| formula | space group | system | theory | remark | result | measured |
|---|---|---|---|---|---|---|
| CoSrOSe | P6₃mc | for T = 600 K | r²SCAN | - | lattice thermal conductivity κL in the a direction 4.2 W m⁻¹ K⁻¹; lattice thermal conductivity along the b axis 4.2 W m⁻¹ K⁻¹; κph ∥ c 2.0 W m⁻¹ K⁻¹ | - |
| TlNdSe2 | R-3m | holes | HSE | - | Seebeck coefficient at 900 K and a carrier concentration of 1e+18 cm⁻³ 475 μV K⁻¹; Seebeck coefficient at 900 K and a carrier concentration of 1e+19 cm⁻³ 282 μV K⁻¹; Seebeck coefficient at 900 K and a carrier concentration of 1e+20 cm⁻³ 120 μV K⁻¹ | - |
| Ti2VNi9 | P4/mmm | - | r²SCAN | - | mean atomic volume 11 Å^3/atom | - |
| SnHgNa₂Se₄(1 0 0) slab | I4̄ | 6.7 Å thick film | HSE | - | surface energy σ 0.2 J m⁻² | - |
| RhNiSr₂O₆ | Fm3̄m | - | r2SCAN+U | - | density-of-states mass of conduction electrons 11 m₀; electron effective density of states (Nc) at 300 K 9.3e+20 per cm³; gap to the next-higher conduction band in the same spin channel 0.00 eV; effective mass of holes 1.2 m₀; mh* (DOS) 2.6 m₀; Nv at 300 K 1.1e+20 per cm³ | - |
| Zn₂RhLa₈ | C2/m | - | r²SCAN | - | color coordinate L* 84; CIELAB a* -1; CIELAB b* (+ yellow, − blue) 3; CIELAB chroma 3 | - |
| BiSe2 | C2/m | - | r2SCAN+rVV10 | - | square root of the a-axis mean-square displacement of Bi at 298 K 0.123 Å; root-mean-square displacement of bismuth atoms along b at 298 K 0.130 Å; rms vibrational amplitude of bismuth in the c direction at 298 K 0.131 Å; square root of the a-axis mean-square displacement of Se at 298 K 0.109 Å; root-mean-square displacement of selenium atoms along b at 298 K 0.125 Å; rms vibrational amplitude of selenium in the c direction at 298 K 0.116 Å | - |
| Ag₃SeF | P2₁/c | - | r²SCAN | - | energy separation between the two highest valence bands 0.00 eV | - |
| GaW₂Si₃ | P4mm | - | HSE | - | theoretical band gap 0.0 eV | - |
| Y3Rh2AgIn3 | P-62m | - | r²SCAN | - | bulk elastic modulus 95 GPa | - |
| Ga₄BaO₇ | Pmn2₁ | Pb-on-Ga substitution (site 2 of 2), 1 out of 16 | AM05 | doubtful: it includes the strain energy of another functional's geometry | substitutional energy 3.6 eV | - |
| In₂Zn₁₂ZrHf | I4/mmm | - | MACE-MPA-0 (machine-learned potential) | - | mean atomic volume 17 Å^3/atom | - |
| CuPd₂ | I4/mmm | - | GGA-PBEsol | - | resistivity–mean free path product in the basal plane 6.505 10⁻¹⁶ Ω m²; bulk resistivity × MFP, c direction 9.484 10⁻¹⁶ Ω m² | - |
| Pd₂AgS₄ | Fd3̄m | - | r²SCAN | - | color coordinate L* 76; CIELAB a* 1; CIELAB b* (+ yellow, − blue) 4; CIELAB chroma 4 | - |
| HfTiAsP | P-6m2 | - | DFT-LDA | - | DOS near EF (about ±0.2 eV) 0.318 states/eV per atom | - |
| ScV3B8 | P6/mmm | - | r²SCAN | - | zz component of the Sc electric-field-gradient tensor in its principal axis system 1.86 ×10²¹ V/m²; ηQ(Sc) 0.00; size of the Sc NMR quadrupolar coupling CQ 9.88 MHz; highest NQR transition frequency for Sc 2.12 MHz | - |
| h-BN | P63/mmc | C on B's site next to N on B's site | PBE0 | some electrons of C_B–N_B(-2) may be the host's own; the host may rearrange around N_B(-1) | E_bind for C_{B}⁻ + N_{B}⁻ ⇌ (C_{B}–N_{B})²⁻ (positive if bound) 1.85 eV | - |
| ZnAgSr | P6̄m2 | - | r²SCAN | - | Sr 4d partial density of states at the Fermi level per eV per Sr atom 0.74; Ag 4d partial density of states at the Fermi level per eV per Ag atom 0.034; Zn 3d partial density of states at the Fermi level per eV per Zn atom 0.004 | - |
| Zn₂SrO₃ | Imm2 | - | r²SCAN | - | high-frequency dielectric constant ε∞ 3.94; frequency of the lowest-lying optic mode at the zone centre 96 cm^-1; highest Γ-point phonon frequency including LO–TO splitting 685 cm^-1; average polar-mode frequency ⟨ω⟩ 272 cm^-1 | - |
| CoMn2O6 | C2/m | - | r2SCAN+U+rVV10 shifted to the HSE06 gap | - | long-wavelength index of refraction 2.59; high-frequency dielectric constant ε∞ 6.69; optical constant n at 589 nm 2.79; zero-frequency electronic birefringence Δn(0) 0.560; Δn at 589 nm 0.660; Abbe's number 9.2 | - |
| Sn(OH)Br | R3m | - | r2SCAN+rVV10 | - | enthalpy of formation -0.9 eV atom⁻¹ | - |
| C₆H₈CdN₁₀O₄(1 1 0) slab | C2/c | outermost layer H, subsurface N | r2SCAN+rVV10 | - | surface energy σ 0.4 J m⁻² | - |
| NaCl(110)/ZnO(112̄0) stack | - | - | r2SCAN+rVV10 with HSE06 band edges | - | valence band discontinuity ΔEv (positive if higher in NaCl) -1.69 eV; conduction band discontinuity ΔEc (positive if higher in NaCl) 2.48 eV | - |
| VO₂ | P1̄ | - | r2SCAN+U | - | B/G 2.01; vl 7.25 km/s; shear-wave speed cs 3.96 km/s; vm 4.42 km/s; Debye temperature θD 589 K; minimum lattice thermal conductivity 1.7 W m⁻¹ K⁻¹ | VO2 (phase not stated): Debye temperature = 700 K (powder, calorimetric, from heat capacity at 150 K, insulating phase) |